Within r²SCAN+D3(BJ), tetragonal Y₅RuAl₄ (P4/mmm) is found to have a unit-cell volume (10 atoms) of 222.1 Å³. Within r²SCAN+rVV10, monoclinic C₆H₂N₃Cl₃ (P2₁) is found to have a volume of the conventional unit cell (28 atoms) of 388.6 Å³. Within WC, hexagonal SrHOBr (P6₃mc) is found to have a unit-cell volume (Z = 2) of 156.3 Å³. tetragonal Hf₃Mn₂Pd (P4/mmm) was studied in r²SCAN-L, where its cell volume V equals 98.80 Å³ and its number of formula units Z equals 1. Within r²SCAN, rhombohedral W₂MoRh (R3̄m) is found to have a unit cell volume (hexagonal axes) of 185.7 Å³ and a number of formula units Z of 3. Within MACE-MPA-0 (machine-learned potential), monoclinic MnVO₄ (P2₁/c) is found to have a cell volume V (12 atoms) of 128.4 Å³. tetragonal Zn₆STe₅ (P4̄m2) was studied in r²SCAN, where its unit cell volume (Z = 1) equals 322.6 Å³. Within r²SCAN+rVV10, rhombohedral TlYCl₆ (R3̄) is found to have a unit cell volume (hexagonal axes, 24 atoms) of 631.9 Å³. rhombohedral Y₂Ga₃N₅ (R3̄m) was studied in AM05, where its unit-cell volume (hexagonal axes) equals 339.9 Å³, its number of atoms in the cell equals 30 and its volume per atom equals 11.33 Å³. Within LDA, orthorhombic TiNi₃ (Fmmm) is found to have a volume of the conventional unit cell (16 atoms) of 175.7 Å³. MgTlF₃ fluoroperovskite was studied in r²SCAN, where its unit cell volume (Z = 1) equals 67.93 Å³ and its volume per atom equals 13.59 Å³. monoclinic Ge₂SeO₃ (P2₁) was studied in HSE, where its unit cell volume equals 226.4 Å³ and its number of atoms in the cell equals 12. tetragonal Pt₄NiPd₃Si₄ (I4̄2m) was studied in PET-OMat-S (machine-learned potential), where its cell volume V equals 344.8 Å³ and its number of atoms in the cell equals 24. orthorhombic Nb₅Cu (Cmmm) was studied in LDA, where its cell volume V equals 195.0 Å³ and its number of formula units Z equals 2. hexagonal V₂Au₃P₃ (P6̄m2) was studied in r²SCAN+rVV10, where its volume of the conventional unit cell (8 atoms) equals 124.1 Å³ and its volume per atom equals 15.51 Å³. rhombohedral Pb₄Sn₃Se₇ (R3m) was studied in MACE-MPA-0 (machine-learned potential), where its unit cell volume (hexagonal axes) equals 1222 Å³ and its number of formula units Z equals 3. Cs2GeF6 (Fm-3m) was studied in SevenNet-l3i5 (machine-learned potential), where its unit cell volume (36 atoms) equals 774.7 Å³. Within GGA-PBE, Magnéli phase V₅O₉ is found to have a unit cell volume (Z = 2) of 284.8 Å³. orthorhombic Sc₂Cu₄AlGa₅ (Cmmm) was studied in GGA-PBEsol, where its volume of the unit cell equals 363.8 Å³ and its number of atoms in the cell equals 24. monoclinic GeSi₅ (Cm) was studied in GGA-PBEsol, where its conventional cell volume equals 526.5 Å³ and its number of atoms in the cell equals 24. chalcopyrite silver indium diselenide (I4̄2d) was studied in HSE, where its cell volume equals 452.1 Å³ and its number of formula units Z equals 4. Mn3Mo3O8 (C2/m) was studied in r²SCAN+U, where its unit cell volume (28 atoms) equals 341.6 Å³. Ti3InN (Pmmm) was studied in GGA-PBEsol, where its cell volume V (Z = 1) equals 73.43 Å³ and its volume per atom equals 14.69 Å³. Within r²SCAN, orthorhombic Pb₅Sn₂Se₇ (Immm) is found to have a unit cell volume of 808.7 Å³, a number of formula units Z of 2 and a volume per atom of 28.88 Å³.